{"formula": "CsLuW2O8", "sg": "P2/c, no. 13", "xc": "r²SCAN shifted to the HSE06 gap", "direct optical absorption onset E_onset at 1 μm⁻¹ [eV]": 4.97, "calculated blueshift of the absorption onset from the bandgap [eV]": 0.02, "direct optical absorption onset E_onset at 10 μm⁻¹ [eV]": 5.19, "optical absorption coefficient for vertical transitions at a wavelength of 589 nm [per μm]": 0.00, "photovoltaic efficiency limit of a 0.5 μm film from direct optical transitions [%]": 0.0}
{"formula": "FrLiZnS2", "sg": "I-4m2, no. 119", "xc": "r²SCAN shifted to the HSE06 gap", "direct optical absorption onset E_onset at 1 μm⁻¹ [eV]": 3.46, "calculated blueshift of the absorption onset from the bandgap [eV]": 0.02, "direct optical absorption onset E_onset at 10 μm⁻¹ [eV]": 4.32, "optical absorption coefficient for vertical transitions at a wavelength of 589 nm [per μm]": 0.00, "photovoltaic efficiency limit of a 0.5 μm film from direct optical transitions [%]": 1.4}